{"compound": "ErMnO3", "space_group": "Pnma", "method": "r2SCAN+U", "nearest neighbours (Mn–O) [Å]": 1.91, "nearest neighbours (Er–O) [Å]": 2.21}
{"compound": "KBaP", "space_group": "F4̄3m, #216", "system": "(211) surface plane", "method": "r²SCAN", "surface energy [J/m2]": 0.5}
{"compound": "Ba2SnSb2", "space_group": "Cmc21", "method": "r2SCAN+rVV10", "field gradient Vzz (Sn) [×10²¹ V/m²]": -13.9, "field gradient's asymmetry (Sn)": 0.04}
{"compound": "Ca₅Ga₂Sb₆", "space_group": "Pbam, #55", "system": "conduction electrons", "method": "HSE06 + SOC", "Seebeck coefficient at 300 K (doping 1e+18 per cm³) [μV/K]": -463, "Seebeck coefficient at 300 K (doping 1e+19 per cm³) [μV/K]": -274, "Seebeck coefficient at 300 K (doping 1e+20 per cm³) [μV/K]": -101, "Seebeck coefficient at 300 K (doping 1e+21 per cm³) [μV/K]": -6}
{"compound": "KCr₃Te₃", "space_group": "P6₃/m, #176", "method": "r²SCAN", "mean electron effective mass [m_e]": 0.88}
{"compound": "C₇H₁₀O₅", "space_group": "P1, #1", "system": "pressurized to 2 GPa", "method": "HSE06+BSE", "binding energy of the lowest direct exciton [eV]": 3.488, "energy of the lowest bright exciton [eV]": 4.968, "refractive index at 589 nm with excitons": 1.716}
{"compound": "Co₃Ni₅", "space_group": "P2/m, #10", "method": "r²SCAN", "elastic constant (C44) [GPa]": 153, "elastic constant (C55) [GPa]": 51.5, "elastic constant (C66) [GPa]": 154, "elastic constant (C15) [GPa]": -0.3, "elastic constant (C25) [GPa]": -25.0, "elastic constant (C35) [GPa]": 7.5}
{"compound": "MgLa₂SiO₆", "space_group": "R3̄, #148", "method": "GGA-PBEsol", "static dielectric constant": 25}
{"compound": "Na₂CuP₄O₁₂", "space_group": "C2/c, #15", "method": "HSE", "sizes of the largest moments within atomic spheres (Cu) [μB]": 0.80}
{"compound": "Bi₂MgTe₄", "space_group": "R3̄m, #166", "method": "r2SCAN+rVV10", "field gradient Vzz (Bi) [×10²¹ V/m²]": 1.81, "field gradient's asymmetry (Bi)": 0.00, "quadrupole coupling size (Bi) [MHz]": 18.5, "highest NQR line (Bi) [MHz]": 3.09, "field gradient Vzz (Mg) [×10²¹ V/m²]": 0.101, "field gradient's asymmetry (Mg)": 0.00}
{"compound": "HfZrGe₂Sb₂", "space_group": "P4mm, #99", "method": "r²SCAN", "states at the Fermi level [per eV per atom]": 0.32}
{"compound": "La₂ZnGa₁₀", "space_group": "I4/mmm, #139", "method": "r²SCAN", "computed band gap [eV]": 0.0}
{"compound": "MgF₂", "space_group": "Pa3̄, #205", "method": "r²SCAN", "strongest infrared line [cm-1]": 365, "strongest infrared line's intensity [km/mol]": 472, "total infrared intensity [km/mol]": 845, "highest polar longitudinal frequency [cm-1]": 608}
{"compound": "alpha-Rb₂Al₂O(BO₃)₂", "method": "r²SCAN", "elastic constant (C46) [GPa]": -9.1}
{"compound": "TlSbO3", "space_group": "P6322", "method": "r2SCAN+rVV10", "electrons per atom (filled shells, Sb 5p)": 1.1, "band centre from the valence band top (filled shells, Sb 5p) [eV]": -5.32, "electrons per atom (filled shells, O 2p)": 5.0, "band centre from the valence band top (filled shells, O 2p) [eV]": -3.33}
{"compound": "C2H4N8O2Zn", "space_group": "C2/c", "method": "r2SCAN + SOC", "r2SCAN gap with the coupling [eV]": 4.69}
{"compound": "Ba2BiO4", "space_group": "P1", "method": "r²SCAN", "elastic constant (C44) [GPa]": 38.5, "elastic constant (C55) [GPa]": 38.9, "elastic constant (C66) [GPa]": 53.7, "elastic constant (C14) [GPa]": 0.5, "elastic constant (C15) [GPa]": 0.0, "elastic constant (C16) [GPa]": 0.6}
{"compound": "Zr₅Zn₄In", "space_group": "P4/mmm, #123", "method": "r²SCAN", "permittivity at 633 nm (ε1)": 5.6, "permittivity at 633 nm (ε2)": 25}
{"compound": "Ni6Cu5Si", "space_group": "Cmmm", "method": "r²SCAN", "mean Bader basin volume (Ni) [Å³]": 11.0, "mean Bader basin volume (Cu) [Å³]": 10.7, "mean Bader basin volume (Si) [Å³]": 10.5}
{"compound": "LuZrRu₂", "space_group": "Fm3̄m, #225", "method": "PET-OMAD-S (machine-learned potential)", "volume [Å³/atom]": 17}
{"compound": "La₂HfCo", "space_group": "Pnma, #62", "method": "r²SCAN", "colour CIELAB (L*)": 82, "colour CIELAB (a*)": 2, "colour CIELAB (b*)": -2, "colour CIELAB (C*)": 2}
{"compound": "BaSrAgBi", "space_group": "F4̄3m, #216", "method": "HLE16", "remark": "doubtful: the gap is so narrow that the bands may be inverted", "hole mass (harmonic mean over directions) [m_e]": 0.207}
{"compound": "WMoCr₁₄", "space_group": "P4/mmm, #123", "method": "r²SCAN", "resistivity times mean free path along worst axis [×10⁻¹⁶ Ω m²]": 43.3, "spin polarisation of current [%]": 13}
{"compound": "Ni₈Cu", "space_group": "I4/mmm, #139", "method": "r²SCAN", "largest atomic moment [μB]": 0.77, "magnetisation [T]": 0.69, "size of the spin polarisation at Fermi level [%]": 79, "lead of parallel spins over the best other order [meV per magnetic atom]": 50}